Simulation summary

1. ScNbMnFe [P4/nmm]: PBEsol+DMFT coefficient of the T-linear term in the electronic heat capacity 16.164 mJ/(mol K²)
2. PdZn4 [Cmmm]: r2SCAN energy above the hull (EAH) 105 meV per atom, cohesive energy (E_coh) 2.21 eV per atom, N(EF) 0.24 per eV per atom, bare linear specific-heat coefficient γb 2.85 mJ/(mol K²), density ρ 8.58 g/cc
3. Li2ScOsO6 [P21/c]: r2SCAN energy above the hull (EAH) 45 meV per atom, cohesive energy (E_coh) 5.33 eV per atom, N(EF) 0.30 per eV per atom, bare linear specific-heat coefficient γb 7.1 mJ/(mol K²), density ρ 5.58 g/cc, formation energy E_f calculated with spin–orbit coupling (SOC) -2.101 eV per atom
4. Co0.71Mo0.05B0.24 glass: r2SCAN (remark: a learned potential made the glass) vibrational entropy (300 K) 2.90 k_B per atom, vibrational zero-point energy 51.6 meV per atom
5. LaPdZnGe2 [I-4m2]: r2SCAN energy above the hull (EAH) 0.0 meV per atom, cohesive energy (E_coh) 4.22 eV per atom, N(EF) 0.24 per eV per atom, bare linear specific-heat coefficient γb 2.80 mJ/(mol K²), density ρ 7.83 g/cc
6. CaY2Cu [P4/mmm]: r2SCAN energy above the hull (EAH) 81 meV per atom, cohesive energy (E_coh) 3.60 eV per atom, N(EF) 0.87 per eV per atom, bare linear specific-heat coefficient γb 8.20 mJ/(mol K²), density ρ 4.01 g/cc
7. TaNi2Si2 [I4/mmm]: r2SCAN lowest optical phonon frequency at Γ (imaginary shown as negative) 134.1 cm⁻¹, linear CTE α_avg (300 K) 8.349 ppm/K, macroscopic Grüneisen parameter at room temperature 1.923, molar heat capacity at constant pressure and 300 K 110.25 J/(mol K), entropy at 298.15 K 129.85 J/(mol K)
8. Rh2Co3Ni [C2/m]: PBEsol+DMFT coefficient of the T-linear term in the electronic heat capacity 81.24 mJ/(mol K²)
9. Ti5NbFe6 [Immm]: r2SCAN energy above the hull (EAH) 39 meV per atom, cohesive energy (E_coh) 4.99 eV per atom, N(EF) 0.57 per eV per atom, bare linear specific-heat coefficient γb 16.1 mJ/(mol K²), density ρ 6.73 g/cc
10. Mg8Rh2Cu [C2/m]: r2SCAN energy above the hull (EAH) 52 meV per atom, cohesive energy (E_coh) 2.82 eV per atom, N(EF) 0.34 per eV per atom, bare linear specific-heat coefficient γb 8.8 mJ/(mol K²), density ρ 3.94 g/cc
11. sodium cyanide phase III (NaCN): r2SCAN constant-volume heat capacity (Cv, 50 K) 17.1 J/(mol K), constant-volume heat capacity (Cv, 100 K) 42.3 J/(mol K), constant-volume heat capacity (Cv, 200 K) 58.5 J/(mol K), constant-volume heat capacity (Cv, 298 K) 62.7 J/(mol K), constant-volume heat capacity (Cv, 600 K) 66.9 J/(mol K), constant-volume heat capacity (Cv, 1000 K) 70.2 J/(mol K) [measured: NaCN (III): heat capacity 70.4 J/(mol K)]
12. TaV2Ge2 [P4/mbm]: PBEsol+DMFT coefficient of the T-linear term in the electronic heat capacity 14.595 mJ/(mol K²)